First-principles data

1. MgCu2-type Al2Gd: r2SCAN+rVV10 unit cell volume (Z = 8) 487.2 Å³
2. ZrHf4CN4 [R3m]: GGA-PBE unit cell volume (hexagonal axes) 358.6 Å³, number of atoms in the cell 30
3. La6GeSb2 [Amm2]: SevenNet-0 (machine-learned potential) (remark: doubtful) unit cell volume (18 atoms) 585.3 Å³
4. CrTiC2 [R-3m]: GGA-PBE (remark: doubtful) conventional cell volume (hexagonal axes, 12 atoms) 110.6 Å³
5. ureyite (CrNaSi2O6): BLYP unit cell volume 444.8 Å³, number of atoms in the cell 40
6. Cu5Ge [C2/m]: GGA-PBEsol unit cell volume 144.2 Å³, number of formula units Z 2, volume per atom 12.01 Å³
7. C18H15NO2 [P21]: r2SCAN+D4 (remark: doubtful: the cell isn't fully relaxed) volume of the conventional unit cell (Z = 2) 667.2 Å³
8. P2O3 [Pccn]: GGA-PBEsol (remark: doubtful) cell volume V 300.4 Å³, number of atoms in the cell 20
9. Pb6S3Se2Te [P3m1]: HISS volume of the conventional unit cell (12 atoms) 428.5 Å³
10. AgNaSe [P4/nmm]: MACE-MPA-0 (machine-learned potential) cell volume 133.9 Å³, number of formula units Z 2
11. Zr3Sc2N4 [C2/m]: r²SCAN conventional cell volume (18 atoms) 237.4 Å³
12. ScRh3Ga2 [Cmmm]: r²SCAN conventional cell volume 172.6 Å³, number of atoms in the cell 12